DFT results

crystal; symmetry; case; theory; remark; result; experimental value
rhombohedral Ga1 O6 Sb1 Zn2; R3; temperature: 300, bands: hse06, carriers: electrons, doping: 19; strained cells' stresses (r2SCAN); -; longitudinal modulus M passed to AMSET 321 GPa; -
triclinic Br8 O1 Re2; P-1; -; r2SCAN+rVV10; -; largest spin magnetic moment in an atom-centered sphere 0.61 μB; -
tetragonal Cu1 La2 Li1 O2 Se2; P-4m2; -; PBEsol+D3(BJ); -; theoretical band gap 2.07 eV; -
rhombohedral N1 O1 Zr6; R-3; Se incorporated on the N sublattice (Se_N), 1 in every 4 substituted; r2SCAN+SOC; -; ΔE_sub 2.47 eV; -
rhombohedral Bi1 Br6 Cs1 Na2; R3; +2.4% biaxial strain parallel to (0001); r²SCAN; -; atomic volume 36.4 Å³ per atom; -
monoclinic O6 Th1 V2; C2/m; -; r2SCAN+U; -; "hole effective density of states (Nv) at room temperature 4.4e+19 per cm³; VB1–VB2 splitting in the spin channel of the VBM 0.15 eV; absolute energy difference between the majority- and minority-spin VBMs 1.68 eV"; -
Rb2ZrTiS5; Cmc21; -; r2SCAN + SOC; -; r2SCAN gap with SOC 1.87 eV; -
triclinic O12 Sc4 Ti3; P-1; -; HSE06; -; "theoretical direct gap E_g^dir 4.53 eV; theoretical band gap with SOC 4.53 eV"; -
Li4Ca2MgSi2N6; C2/m; Cr on Mg's site, in the growth that favours it most; r2SCAN with HSE06 band edges; further charges may be stable; "formation energy in the +4 charge state with the Fermi level at the valence band maximum -1.54 eV; formation energy in the +3 charge state with the Fermi level at the valence band maximum -2.16 eV; formation energy in the +2 charge state with the Fermi level at the valence band maximum -1.63 eV; formation energy in the +1 charge state with the Fermi level at the valence band maximum -1.02 eV; formation energy in the 0 charge state with the Fermi level at the valence band maximum 0.45 eV; formation energy in the -1 charge state with the Fermi level at the valence band maximum 4.82 eV"; -
Cs2AgScCl6; Fm-3m; -; r2SCAN+rVV10; -; centroid of the occupied Cl 3p PDOS (E_VBM = 0) -2.14 eV; -
monoclinic C6HBr2N3O6; C2; at 1.5 GPa; DD-RSH-CAM; -; theoretical band gap 4.86 eV; -
tetragonal Au4 Ge3 In1 Sr2; P-4m2; -; r²SCAN; -; "magnitude of the In quadrupole coupling constant 161 MHz; highest zero-field quadrupole resonance frequency of the In nuclei 26.8 MHz"; -
R-3m RbTbSe2(10-14) on Immm Li2PdO2(001); -; -; r2SCAN+rVV10 with HSE06 band edges; 4f levels left out; "barrier height for holes going from the film to the substrate 1.09 eV; barrier height for electrons going from the substrate to the film 0.39 eV"; -
Ge4Se3S; P-1; -; r2SCAN+rVV10; -; centroid of the occupied S 3p PDOS (E_VBM = 0) -3.57 eV; -
B-tantalum pentoxide; -; interstitial Mn (Mn_i); r2SCAN with HSE06 band edges; further charges may be stable; "N_unpaired (q = +4) 3; N_unpaired (q = +3) 4; N_unpaired (q = +2) 5"; -
orthorhombic Ba1 Cr1 O3; C222_1; -; r2SCAN+U; -; "elastic shear modulus 79.7 GPa; tensile modulus 200 GPa; Poisson's coefficient ν 0.25; D_calc 6.18 g/cm³; bulk modulus (K) 134 GPa; universal elastic anisotropy index 0.21"; -
rhombohedral Co4 Ge2 Ni1; R-3m; +1.5% biaxial strain parallel to (0001); HISS; -; theoretical band gap 0.00 eV; -
B1 lithium chloride; -; -; revPBE; -; formation enthalpy -1.76 eV per atom; formation enthalpy = -97.7 kcal/mol (single crystal, 298 K)
orthorhombic nickel arsenic sulfide; Pmn2_1; -; r²SCAN; -; "elastic shear modulus 56.7 GPa; tensile modulus 144 GPa; Poisson's coefficient ν 0.27; D_calc 5.81 g/cm³; bulk modulus (K) 104 GPa; universal elastic anisotropy index 0.10"; NiAsS (gersdorffite): density = 5.964 g/cm³ (299 K, X-ray cell volume)
orthorhombic Al1 Mo3 N5; Pmm2; -; r²SCAN; -; net spin moment 0.00 μB per atom; -
orthorhombic Al2 Sn3 Sr3; Cmcm; -; r²SCAN; -; formation enthalpy -0.55 eV per atom; -
LaRuRhSi2; I-4m2; -; r²SCAN; -; atomic volume 17.7 Å³ per atom; -
Bi(0001) on GeO2(0001) (quartz structure); -; -; r2SCAN+rVV10; this method failed a lab check: a work of adhesion's change between two substrates; "interfacial work of separation 0.25 J m-2; min(W_sep, 2γ_metal) 0.25 J m-2"; -
hexagonal B2 Mg1 Ni3; P6_422; -; r²SCAN; -; electronic DOS at the Fermi energy 0.21 per eV per atom; -